DFT results

Compound & Symmetry & Case & Functional & Scalar surface stress ½ Tr f (positive if tensile) [N/m] \\
\hline
BaYCuSe3 & Cmcm & (130) surface, ending in Cu over Ba & r²SCAN+rVV10 & 0.7 \\